Computed values

HSE06 run on PrCO (C2/m, no. 12) finished: unit cell volume = 199.1 Å³, number of formula units Z = 4
LDA run on PtFe (Pm3̄m, no. 221) (remark: not the ground state) finished: unit cell volume (2 atoms) = 26.50 Å³
r2SCAN run on Ti3GeO8 (C222) finished: cell volume = 268.3 Å³, number of atoms in the cell = 24
r2SCAN run on NaYCd₂O₄ (I4/mmm, no. 139) finished: unit cell volume = 209.0 Å³, number of formula units Z = 2
r2SCAN+D3(BJ) run on C₁₀H₅FN₂ (P1̄, no. 2) finished: unit cell volume = 394.9 Å³, number of formula units Z = 2, volume per atom = 10.97 Å³
PBEsol run on Ta₃NbW₂ (P4/mmm, no. 123) finished: unit cell volume = 101.2 Å³, number of formula units Z = 1, volume per atom = 16.86 Å³
PET-OMat-S (machine-learned potential) run on ScCoAgZn (Imm2, no. 44) finished: cell volume V = 126.4 Å³, number of atoms in the cell = 8
r2SCAN run on CdCN2 (R-3m) finished: conventional cell volume (hexagonal axes) = 159.7 Å³, number of atoms in the cell = 12